First-principles data

We ran hybrid DFT (HSE06) on a substitutional phosphorus impurity adjacent to interstitial silicon (P_Si–Si_i) in diamond cubic silicon (space group Fd-3m) (remark: P_Si–Si_i(0) has rearranged away from the named sites; P_Si–Si_i(-1) has rearranged away from the named sites) and found that its (0/1−) charge transition level above the VBM is 0.72 eV and its (0/1−) charge transition level below the CBM is 0.43 eV.